DFT results

Sc2La2O5 (Imma) was studied in r2SCAN, where its unit-cell volume (36 atoms) equals 523.8 Å³ and its volume per atom equals 14.55 Å³.

Within r2SCAN, Na3FeSe3 (P21/c) is found to have a cell volume (Z = 4) of 690.8 Å³.

W2Ta2CN3 (Imm2) was studied in r2SCAN, where its conventional cell volume equals 169.6 Å³ and its number of atoms in the cell equals 16.

PtAgSn6 (R-3) was studied in PBEsol, where its unit cell volume (hexagonal axes, Z = 3) equals 588.2 Å³.

Within r2SCAN, RuNaFr2F6 (Fm-3m) is found to have a cell volume of 702.8 Å³, a number of atoms in the cell of 40 and a volume per atom of 17.57 Å³.

Hg3Zn4Te7 (I-4m2) was studied in LDA, where its unit cell volume equals 827.2 Å³ and its number of formula units Z equals 2.

Within PBE, AlScSi (P-6m2) is found to have a unit-cell volume (3 atoms) of 53.65 Å³ and a volume per atom of 17.88 Å³.

Within MACE-MPA-0 (machine-learned potential), CrTaNb (Imma) is found to have a unit cell volume of 196.1 Å³, a number of atoms in the cell of 12 and a volume per atom of 16.35 Å³.

Within r2SCAN, CrCl2 (Pnnm) is found to have a unit cell volume (6 atoms) of 139.9 Å³.

Within r2SCAN+U, Np2Li6O7 (P-1) is found to have a volume of the conventional unit cell of 185.2 Å³ and a number of atoms in the cell of 15.

Within PBEsol, Sn4Ag (Ccce) is found to have a cell volume V (Z = 4) of 499.1 Å³.

AlBN2 (Amm2) was studied in rev-vdW-DF2, where its unit cell volume equals 85.74 Å³, its number of formula units Z equals 2 and its volume per atom equals 10.72 Å³.

Sn3Si5 (P-43m) was studied in PET-MAD-S 1.6 (machine-learned potential), where its unit cell volume equals 202.7 Å³ and its number of formula units Z equals 1.

Li2FeP2S6 (P312) was studied in PET-OMat-S (machine-learned potential), where its cell volume V (11 atoms) equals 208.8 Å³.

NiInC (P3m1) was studied in r2SCAN, where its volume of the conventional unit cell (72 atoms) equals 1061 Å³.

GeSnO2Br2 (P4mm) was studied in rev-vdW-DF2, where its cell volume (6 atoms) equals 111.0 Å³.